First-principles data

## Sr2LaRuO6 (P21/c, No. 14)
r2SCAN results
one-dimensional r.m.s. amplitude of vibration of strontium atoms at 0 K: 0.043 angstrom
one-dimensional r.m.s. amplitude of vibration of lanthanum atoms at 0 K: 0.033 angstrom
one-dimensional r.m.s. amplitude of vibration of ruthenium atoms at 0 K: 0.030 angstrom
one-dimensional r.m.s. amplitude of vibration of oxygen atoms at 0 K: 0.062 angstrom

## tetragonal ScSn$_2$ (I4$_1$/amd, No. 141)
r2SCAN results
one-dimensional r.m.s. amplitude of vibration of scandium atoms at 0 K: 0.049 angstrom
one-dimensional r.m.s. amplitude of vibration of tin atoms at 0 K: 0.040 angstrom

## SrGa2S4 (Cccm)
r2SCAN results
one-dimensional r.m.s. amplitude of vibration of strontium atoms at 0 K: 0.047 angstrom
one-dimensional r.m.s. amplitude of vibration of gallium atoms at 0 K: 0.044 angstrom
one-dimensional r.m.s. amplitude of vibration of sulfur atoms at 0 K: 0.053 angstrom

## monoclinic Hg$_2$P$_3$Cl (C2/c, No. 15)
r2SCAN results
one-dimensional r.m.s. amplitude of vibration of mercury atoms at 0 K: 0.041 angstrom
one-dimensional r.m.s. amplitude of vibration of phosphorus atoms at 0 K: 0.048 angstrom
one-dimensional r.m.s. amplitude of vibration of chlorine atoms at 0 K: 0.067 angstrom

## Sr2CrN3 (P-1)
r2SCAN results
one-dimensional r.m.s. amplitude of vibration of strontium atoms at 0 K: 0.041 angstrom
one-dimensional r.m.s. amplitude of vibration of chromium atoms at 0 K: 0.036 angstrom
one-dimensional r.m.s. amplitude of vibration of nitrogen atoms at 0 K: 0.060 angstrom

## rhombohedral CoSnF$_6$ (R$\bar{3}$, No. 148)
r²SCAN+U results
one-dimensional r.m.s. amplitude of vibration of cobalt atoms at 0 K: 0.042 angstrom
one-dimensional r.m.s. amplitude of vibration of tin atoms at 0 K: 0.034 angstrom
one-dimensional r.m.s. amplitude of vibration of fluorine atoms at 0 K: 0.065 angstrom

## orthorhombic YCuZrS$_4$ (Imma, No. 74)
r2SCAN results
one-dimensional r.m.s. amplitude of vibration of yttrium atoms at 0 K: 0.041 angstrom
one-dimensional r.m.s. amplitude of vibration of copper atoms at 0 K: 0.053 angstrom
one-dimensional r.m.s. amplitude of vibration of zirconium atoms at 0 K: 0.040 angstrom
one-dimensional r.m.s. amplitude of vibration of sulfur atoms at 0 K: 0.050 angstrom

## elpasolite Cs2NaYF6 (Fm-3m)
r2SCAN results
one-dimensional r.m.s. amplitude of vibration of cesium atoms at 0 K: 0.045 angstrom
one-dimensional r.m.s. amplitude of vibration of sodium atoms at 0 K: 0.065 angstrom
one-dimensional r.m.s. amplitude of vibration of yttrium atoms at 0 K: 0.039 angstrom
one-dimensional r.m.s. amplitude of vibration of fluorine atoms at 0 K: 0.074 angstrom

## AgGaSeS (I212121)
r2SCAN results
one-dimensional r.m.s. amplitude of vibration of silver atoms at 0 K: 0.056 angstrom
one-dimensional r.m.s. amplitude of vibration of gallium atoms at 0 K: 0.045 angstrom
one-dimensional r.m.s. amplitude of vibration of selenium atoms at 0 K: 0.045 angstrom
one-dimensional r.m.s. amplitude of vibration of sulfur atoms at 0 K: 0.053 angstrom

## orthorhombic BaMgMnTe$_3$ (Cmcm, No. 63)
r²SCAN+rVV10 results
one-dimensional r.m.s. amplitude of vibration of barium atoms at 0 K: 0.044 angstrom
one-dimensional r.m.s. amplitude of vibration of magnesium atoms at 0 K: 0.070 angstrom
one-dimensional r.m.s. amplitude of vibration of manganese atoms at 0 K: 0.051 angstrom
one-dimensional r.m.s. amplitude of vibration of tellurium atoms at 0 K: 0.042 angstrom

## antifluorite Rb$_2$S
r²SCAN+rVV10 results
one-dimensional r.m.s. amplitude of vibration of rubidium atoms at 0 K: 0.056 angstrom
one-dimensional r.m.s. amplitude of vibration of sulfur atoms at 0 K: 0.064 angstrom

## AlSbO4 (Cmmm)
r2SCAN results
one-dimensional r.m.s. amplitude of vibration of aluminum atoms at 0 K: 0.042 angstrom
one-dimensional r.m.s. amplitude of vibration of antimony atoms at 0 K: 0.027 angstrom
one-dimensional r.m.s. amplitude of vibration of oxygen atoms at 0 K: 0.050 angstrom